r2SCAN meta-GGA run on CuV2Se4 (Pm) finished: single-crystal elastic constant C11 = 120 GPa, single-crystal elastic constant C12 = 42.3 GPa, single-crystal elastic constant C13 = 35.1 GPa, single-crystal elastic constant C22 = 95.3 GPa, single-crystal elastic constant C23 = 39.4 GPa, single-crystal elastic constant C33 = 109 GPa
r²SCAN+U shifted to the HSE06 gap run on Rb2UBr4F2 (C2/m) finished: E_onset (direct absorption, α = 1/μm) = 4.79 eV, computed offset of the absorption onset above the band gap = 1.37 eV, E_onset (direct absorption, α = 10/μm) = 5.35 eV, direct optical absorption coefficient α at λ = 589 nm = 0.00 per μm, theoretical maximum power conversion efficiency of a 0.5 μm thick solar cell from direct absorption = 0.1 %
r²SCAN+rVV10 run on Fr2Ga2As2Se (C2/m) finished: energy offset between the first and second valence bands = 0.17 eV
MACE-MPA-0 (machine-learned potential) run on wolframite-type InVO4 (P2/c), +3% (001) biaxial strain, out-of-plane dimension fixed finished: strain energy per atom = 19.47 meV per atom, average in-plane normal stress (+ tensile, − compressive) = 8.210 GPa